First-principles data

Crystal	Symmetry	System	Functional	Remark	Result
TiSnTe4	#17	-	r²SCAN	without LO-TO splitting	maximum zone-center phonon frequency (no LO-TO splitting) 275 1/cm
Cs2NaC6N9	#176	-	r²SCAN	-	C quadrupolar asymmetry parameter ηQ 0.15
Rb24Th12Se37	#1	-	r2SCAN+rVV10	-	magnetic moment per atom 0.00 μB/atom
K2CdGeBr6	#146	-	r2SCAN+rVV10	-	energy above the convex hull 45 meV per atom; cohesive energy per atom 2.87 eV/atom; crystal density 3.94 g/cc
Y2Ru5Ga9	#139	99Ru Mössbauer spectrum	r²SCAN	-	site-averaged isomer shift δIS (rel. to Ru metal) -0.56 mm/s
amorphous As37Se46Te17	-	-	r2SCAN+rVV10	a learned potential made the glass	site-averaged As Born charge 1.69 e; site-averaged Se Born charge -1.29 e; site-averaged Te Born charge -0.17 e
Ba3Se2S	#15	-	r2SCAN+rVV10	-	Ba RMS displacement per axis at 298 K 0.104 Å; Se RMS displacement per axis at 298 K 0.107 Å; S RMS displacement per axis at 298 K 0.110 Å
Ra6Ru3O12Cl2	#164	99Ru Mössbauer spectrum	r²SCAN	-	site-averaged isomer shift δIS (rel. to Ru metal) -0.04 mm/s
Sc2PdGa	#225	-	r²SCAN	-	per-atom electron population of the occupied Ga(4p) states 2.8; barycentre of the filled part of the Ga 4p band referenced to the Fermi energy -2.32 eV
Zr2RhGe2	#127	-	r²SCAN	metallic, and in good metals electrons carry most of the heat	B/G 1.78; speed of longitudinal sound waves 5.87 km/s; transverse sound velocity 3.33 km/s; average sound velocity 3.70 km/s; Debye characteristic temperature 424 K; minimum phonon thermal conductivity 1.0 W/m-K
Fr4HfTe4	#121	-	r2SCAN + SOC	-	valence-band spin splitting Δv 5 meV; coefficient α of the SOC-induced valence-band spin splitting 0.11 eV Å; SOC-induced conduction-band spin splitting 23 meV; conduction band spin splitting parameter αc 0.32 eV Å
YVOSe2	C2/m	-	r²SCAN	-	μ_0M_s 0.26 T; spin polarization at EF 49 %
Ti5Ge3C	#193	-	r²SCAN	metallic, and in good metals electrons carry most of the heat	electron thermal conductivity ke at 300 K (WF law) 9.8 W/m-K; B/G 1.37; speed of longitudinal sound waves 7.05 km/s; transverse sound velocity 4.29 km/s; average sound velocity 4.74 km/s; Debye characteristic temperature 580 K; minimum phonon thermal conductivity 1.5 W/m-K
Cu3Co3Te2O12	#199	-	r2SCAN+U	-	energy above the convex hull 4 meV per atom; crystal density 6.14 g/cc; heat of formation with spin-orbit effects included -1.125 eV/atom
LaIrO5	#2	-	HSE	-	mh* in the heaviest direction 16 m_e; DOS effective mass m*_DOS (holes) 3.9 m_e; valence-band effective DOS at 300 K 1.9e+20 cm^-3
Sb2STe2	P2/m	-1% uniaxial strain along [010]	HLE17	-	median of the energy distribution of optical transitions 2.065 eV
tetragonal YOF	-	-	r²SCAN	-	average static dielectric constant 13.1; average polar optical phonon energy ħω_po 62 meV; mean phonon energy 37 meV
NdCoAl4	#51	-	r²SCAN	-	shear modulus 72.0 GPa; Young modulus 174 GPa; Poisson's ratio ν 0.20; crystal density 4.91 g/cc; bulk modulus of elasticity 97.2 GPa; Ranganathan–Ostoja-Starzewski anisotropy index 0.25
film of TiSi2(010) (Fddd) on orthorhombic CaBr2(110)	-	-	r2SCAN+rVV10	-	minimum distance across the interface d_min 2.66 Å; interface dipole (ID) -0.24 eV
film of Ni3Ge on 4H-SiC(000-1)	-	-	r²SCAN	-	interface energy 1.11 J m-2
Cs3TaSeTe3	R3m	-	N12	-	electron band mass 0.99 m_e
Ce2SBr2	#166	-	r2SCAN+rVV10	-	heat of formation -2.15 eV/atom
ScMgIr2Ga2	P-3m1	-	r²SCAN	-	⟨V_Bader⟩(Sc) 10.6 Å3; ⟨V_Bader⟩(Mg) 5.1 Å3; ⟨V_Bader⟩(Ir) 25.3 Å3; ⟨V_Bader⟩(Ga) 14.1 Å3
Sr2InAs2	#36	-	r2SCAN+rVV10	-	per-atom electron population of the occupied In(5s) states 1.3; barycentre of the filled part of the In 5s band referenced to the Fermi energy -5.99 eV; per-atom electron population of the occupied In(5p) states 2.0; per-atom electron population of the occupied As(4s) states 1.7; barycentre of the filled part of the As 4s band referenced to the Fermi energy -10.89 eV; per-atom electron population of the occupied As(4p) states 4.4
CdHgSSe	#160	-	MACE-MPA-0 (machine-learned potential)	without LO-TO splitting	maximum zone-center phonon frequency (no LO-TO splitting) 251 1/cm
HfZrSi2O8	P-42m	on the lattice of HfZrTi2O8	DSH	-	reflectance at 589 nm 12.55 %; real refractive index (589 nm) 2.097; k (589 nm) 0.000; real refractive index (193 nm) 2.383; k (193 nm) 0.196
Fr2Na3I2Br3	C2/m	-	GGA-PBEsol	-	softest optical mode frequency at q = 0 (negative if unstable) 28.40 1/cm; direction-averaged optical dielectric constant 3.038; n∞ (orientational average) 1.743
Rb3LiZn2F9	P-3m1	-	r²SCAN	-	heat of formation -2.72 eV/atom
MgIn2Sn	P4mm	-	r²SCAN	-	product of resistivity and electron mean free path along the least favourable axis 10.4 ×10⁻¹⁶ Ω m²
Y6GaP2Se3	#12	-	r²SCAN	-	product of resistivity and electron mean free path along the least favourable axis 38.5 ×10⁻¹⁶ Ω m²
ZrNb3Co8	P3m1	-	r²SCAN	-	plasma energy 2.43 eV; rms band velocity at the Fermi level 1.95 ×10⁵ m/s; ρ·λ 17.9 ×10⁻¹⁶ Ω m²; minimum plasma energy ħω_p 2.11 eV; Drude plasma energy (maximum over directions) 2.57 eV; resistivity × MFP along the best axis 16.5 ×10⁻¹⁶ Ω m²
CaGa2	#194	mobile electrons	HSE06 + SOC	-	maximum PF/τ at 300 K 4.6 ×10¹⁰ W/(m K² s); maximum PF/τ at 600 K 17 ×10¹⁰ W/(m K² s); maximum PF/τ at 900 K 35 ×10¹⁰ W/(m K² s)